DFT results

- Ag₂MnSnTe₄ [Pmn2₁, no. 31]: r2SCAN+rVV10 silver electric field gradient (Vzz) -2.69 ×10²¹ V/m², electric field gradient asymmetry η at the silver nucleus 0.41, manganese electric field gradient (Vzz) 0.86 ×10²¹ V/m², electric field gradient asymmetry η at the manganese nucleus 0.59, Mn quadrupolar coupling magnitude 6.83 MHz, highest NQR transition frequency for Mn 1.93 MHz
- NaNbS₂ [P6̄m2, no. 187], under biaxial strain of -2% in the (0001) plane: B1WC theoretical energy gap 1.24 eV